At the LDA level, ZnPbSe2 in #160 shows an incompressibility of 48 GPa.